At the r2SCAN+rVV10 level, PtTe2I (C2/m) shows a unit cell volume of 222.6 Å³ and a number of formula units Z of 2.
At the GGA-PBE level, ordered LiBr0.2Cl0.8 (R3m) shows a unit-cell volume (hexagonal axes, 30 atoms) of 642.9 Å³.
At the EAM (force field) level, AgCu2 (I4/mmm) (remark: doubtful: it relaxed to a cell whose proportions differ from the given one's by over 8%) shows a volume of the unit cell of 82.05 Å³ and a number of atoms in the cell of 6.
At the GGA-PBEsol level, BaGeLi4Si2 (P4/mmm) shows a cell volume V (8 atoms) of 169.8 Å³ and a volume per atom of 21.22 Å³.
According to r2SCAN+D4, HfS2Se (P21/m) has a cell volume V of 171.9 Å³ and a number of atoms in the cell of 8.
According to HSE, HfSi2W2Zr (Amm2) has a unit cell volume of 201.0 Å³, a number of formula units Z of 2 and a volume per atom of 16.75 Å³.
According to r2SCAN+rVV10, ordered W0.5Mo0.5Te2 (P-6m2) has a conventional cell volume (6 atoms) of 154.1 Å³.
According to GGA-PBEsol, La2Zn3Ag5 (C2) has a cell volume of 413.7 Å³ and a number of atoms in the cell of 20.
According to r²SCAN, ordered PbS0.8Se0.2 (I4/mmm) has a cell volume V (20 atoms) of 544.8 Å³.
According to r²SCAN, glaserite-type K3LuO8V2 has a volume of the unit cell (Z = 1) of 223.0 Å³.
At the GGA-PBE level, B32 InNa shows a cell volume (16 atoms) of 415.4 Å³.
According to r2SCAN+rVV10, Y5SbTe4 (I4/mmm) has a volume of the conventional unit cell (Z = 2) of 583.2 Å³.